Task: estimate the PBEsol+DMFT result for Nb1 S2 Se2 Sn1 [C2/m, No. 12] (sheared by +4.5% between the [010] and [001] axes).
Answer: γ_el 7.932 mJ/(mol K²)